Calculated properties

formula	symmetry	functional	number of electrons in occupied 5p states per Ba atom	normalized first moment of the occupied Ba 5p projected density of states about E_F [eV]	number of electrons in occupied 4d states per Pd atom	normalized first moment of the occupied Pd 4d projected density of states about E_F [eV]	number of electrons in occupied 4s states per Ga atom	normalized first moment of the occupied Ga 4s projected density of states about E_F [eV]
Ba8PdGa2	C2/m	DFT (r2SCAN)	6.0	-14.39	9.7	-2.46	1.7	-5.36